Compound  Symmetry  Method  Result
Cs4Th2(P2S6)3  P-1  r2SCAN+rVV10  5p-projected electron count per Cs site in the occupied bands 6.0; cesium 5p band centre (filled states only, valence band top at zero) -7.26 eV; 6d-projected electron count per Th site in the occupied bands 2.2; 5f-projected electron count per Th site in the occupied bands 0.6; thorium 5f band centre (filled states only, valence band top at zero) -1.38 eV; 3p-projected electron count per P site in the occupied bands 2.9
Ti<sub>3</sub>CuAl<sub>2</sub>C  #227  r2SCAN  2p-projected electron count per C site in the occupied bands 3.4; centre of gravity of the occupied C 2p states with respect to the Fermi energy -3.40 eV
NbNi<sub>12</sub>Ga<sub>3</sub>  #123  r2SCAN  4d-projected electron count per Nb site in the occupied bands 4.4; centre of gravity of the occupied Nb 4d states with respect to the Fermi energy -3.58 eV; 3d-projected electron count per Ni site in the occupied bands 8.8; centre of gravity of the occupied Ni 3d states with respect to the Fermi energy -2.01 eV; 4s-projected electron count per Ga site in the occupied bands 1.3; centre of gravity of the occupied Ga 4s states with respect to the Fermi energy -7.44 eV
C28H26N4O4  P-1  r2SCAN+rVV10  2p-projected electron count per C site in the occupied bands 2.8; carbon 2p band centre (filled states only, valence band top at zero) -4.54 eV; 1s-projected electron count per H site in the occupied bands 0.7; hydrogen 1s band centre (filled states only, valence band top at zero) -5.46 eV; 2p-projected electron count per O site in the occupied bands 4.7; oxygen 2p band centre (filled states only, valence band top at zero) -3.46 eV